DFT results

rhombohedral Sc2NiInO6 [R3] by GGA-PBEsol (remark: another spin order may be lower) → magnetic moment 1.0 μB/formula unit
orthorhombic Li2NiVF7 [Imma] by PBE+U → magnetic moment 0.00 μB/formula unit
trigonal VWS3Se [P3m1] by optB88-vdW (remark: another spin order may be lower) → magnetic moment 0.59 μB/formula unit
orthorhombic IrCo3 [Imm2] by r²SCAN → magnetic moment 5.93 μB/formula unit
C14 ZrMn2 [P6_3/mmc] by GGA-PBE (remark: other calculations of this phase find no net moment) → magnetic moment 1.35 μB/formula unit
rhombohedral NaInSeS [R3m] by r2SCAN+rVV10 → magnetic moment 0.00 μB/formula unit
W6CoCu [Pm-3] by GGA-PBEsol (remark: another spin order may be lower) → magnetic moment 1.18 μB/formula unit
cubic PbFeU6O16 [Fm-3m] by r2SCAN+U+rVV10 (remark: the magnetic order is undecided) → magnetic moment 4.00 μB/formula unit
triclinic Li3CuNbO5 [P-1] by r²SCAN (remark: the magnetic order is undecided) → magnetic moment 0.00 μB/formula unit
rhombohedral Sr2ZnTaO6 [R-3] by r2SCAN+D3 → magnetic moment 0.99 μB/formula unit
tetragonal Ba4Mo3O10 [I4/mmm] by HSE (remark: the magnetic order is undecided) → magnetic moment 0.00 μB/formula unit
NaCoTiO4 [P21/m] by r²SCAN → magnetic moment 0.00 μB/formula unit
Si2C [Pna21] by r²SCAN → magnetic moment 0.00 μB/formula unit
VNbS4 [P2/m] by r²SCAN (remark: another spin order may be lower) → magnetic moment 1.63 μB/formula unit
orthorhombic CoNiB [Fmmm] by GGA-PBE (remark: other calculations of this phase find no net moment) → magnetic moment 0.63 μB/formula unit
Ti3TlN [Pm-3m] by r²SCAN → magnetic moment 0.00 μB/formula unit